Computed values

formula, symmetry, method, electronic dielectric constant calculated with PBEsol
SrRu2O6, No. 162, "PBEsol, on the structure from r²SCAN", 19.25